Na4SnTe4 [P212121], 119Sn Mössbauer spectrum
functional: r²SCAN+rVV10
Sn Mössbauer isomer shift with respect to CaSnO3 or SnO2: 1.77 mm/s
Sn quadrupole splitting: -0.21 mm/s
EFG Vzz (Sn): 2.26 ×10²¹ V/m²
EFG asymmetry parameter η at the Sn site: 0.93

SnAgCs2Br5 [Cmc21], recoil-free γ-ray resonance absorption by tin-119
functional: r²SCAN+rVV10
Sn Mössbauer isomer shift with respect to CaSnO3 or SnO2: 4.16 mm/s
Sn quadrupole splitting: 0.62 mm/s
EFG Vzz (Sn): -7.30 ×10²¹ V/m²
EFG asymmetry parameter η at the Sn site: 0.41

SnPd6Ba2P [R-3m], recoil-free γ-ray resonance absorption by tin-119
functional: r²SCAN
Sn Mössbauer isomer shift with respect to CaSnO3 or SnO2: 1.57 mm/s
Sn quadrupole splitting: 1.74 mm/s
EFG Vzz (Sn): -21.0 ×10²¹ V/m²
EFG asymmetry parameter η at the Sn site: 0.00

SnPdTb [Pnma], recoil-free γ-ray resonance absorption by tin-119
functional: r²SCAN
Sn Mössbauer isomer shift with respect to CaSnO3 or SnO2: 1.67 mm/s
Sn quadrupole splitting: -0.95 mm/s
EFG Vzz (Sn): 11.5 ×10²¹ V/m²
EFG asymmetry parameter η at the Sn site: 0.01

SnCaO2S [P4mm], recoil-free γ-ray resonance absorption by tin-119
functional: r²SCAN
Sn Mössbauer isomer shift with respect to CaSnO3 or SnO2: 0.51 mm/s
Sn quadrupole splitting: 0.03 mm/s
EFG Vzz (Sn): -0.37 ×10²¹ V/m²
EFG asymmetry parameter η at the Sn site: 0.00

SnAc3K3S8 [R-3m], recoil-free γ-ray resonance absorption by tin-119
functional: r²SCAN+rVV10
Sn Mössbauer isomer shift with respect to CaSnO3 or SnO2: 1.11 mm/s
Sn quadrupole splitting: 0.06 mm/s
EFG Vzz (Sn): -0.78 ×10²¹ V/m²
EFG asymmetry parameter η at the Sn site: 0.00

SnAgCu6 [P-6m2], recoil-free γ-ray resonance absorption by tin-119
functional: r²SCAN
Sn Mössbauer isomer shift with respect to CaSnO3 or SnO2: 1.53 mm/s
Sn quadrupole splitting: -0.03 mm/s

SnAg4Mg2 [Immm], recoil-free γ-ray resonance absorption by tin-119
functional: r²SCAN
Sn Mössbauer isomer shift with respect to CaSnO3 or SnO2: 2.18 mm/s
Sn quadrupole splitting: -1.47 mm/s
EFG Vzz (Sn): 17.0 ×10²¹ V/m²
EFG asymmetry parameter η at the Sn site: 0.51

Bi3Sn2In7 [P2/m], recoil-free γ-ray resonance absorption by tin-119
functional: r²SCAN+rVV10
Sn Mössbauer isomer shift with respect to CaSnO3 or SnO2: 2.81 mm/s
Sn quadrupole splitting: -0.79 mm/s
EFG Vzz (Sn): 8.29 ×10²¹ V/m²
EFG asymmetry parameter η at the Sn site: 0.97

SnAu4Cu [Pmmm], recoil-free γ-ray resonance absorption by tin-119
functional: r²SCAN
Sn Mössbauer isomer shift with respect to CaSnO3 or SnO2: 2.81 mm/s
Sn quadrupole splitting: 0.25 mm/s
EFG Vzz (Sn): -2.95 ×10²¹ V/m²
EFG asymmetry parameter η at the Sn site: 0.14

Bi3SnAu4Ba2 [P-4m2], recoil-free γ-ray resonance absorption by tin-119
functional: r²SCAN+rVV10
Sn Mössbauer isomer shift with respect to CaSnO3 or SnO2: 2.36 mm/s
Sn quadrupole splitting: 1.10 mm/s
EFG Vzz (Sn): -13.2 ×10²¹ V/m²
EFG asymmetry parameter η at the Sn site: 0.00

Sn2Ca6NCl [Fm-3m], recoil-free γ-ray resonance absorption by tin-119
functional: r²SCAN+rVV10
Sn Mössbauer isomer shift with respect to CaSnO3 or SnO2: 1.71 mm/s
Sn quadrupole splitting: 0.00 mm/s

Sn2InAgSe6 [C2/c], recoil-free γ-ray resonance absorption by tin-119
functional: r²SCAN+rVV10
Sn Mössbauer isomer shift with respect to CaSnO3 or SnO2: 1.70 mm/s
Sn quadrupole splitting: -0.47 mm/s
EFG Vzz (Sn): 5.46 ×10²¹ V/m²
EFG asymmetry parameter η at the Sn site: 0.51

Sn3Cu3S8 [R-3m], recoil-free γ-ray resonance absorption by tin-119
functional: r²SCAN
Sn Mössbauer isomer shift with respect to CaSnO3 or SnO2: 1.29 mm/s
Sn quadrupole splitting: -0.41 mm/s
EFG Vzz (Sn): 4.85 ×10²¹ V/m²
EFG asymmetry parameter η at the Sn site: 0.25

SnHgBaSe4 [Ama2], recoil-free γ-ray resonance absorption by tin-119
functional: r²SCAN+rVV10
Sn Mössbauer isomer shift with respect to CaSnO3 or SnO2: 1.58 mm/s
Sn quadrupole splitting: 0.51 mm/s
EFG Vzz (Sn): -5.95 ×10²¹ V/m²
EFG asymmetry parameter η at the Sn site: 0.44

Sn4Co4YGe2 [I-42m], recoil-free γ-ray resonance absorption by tin-119
functional: r²SCAN
Sn Mössbauer isomer shift with respect to CaSnO3 or SnO2: 1.92 mm/s
Sn quadrupole splitting: 1.97 mm/s
EFG Vzz (Sn): -23.3 ×10²¹ V/m²
EFG asymmetry parameter η at the Sn site: 0.36